Simulation summary

With PET-OMAD-S (machine-learned potential), we obtain for PbAl2ZrO6 (P4/mmm) a unit-cell volume of 101.4 Å³ and a number of formula units Z of 1.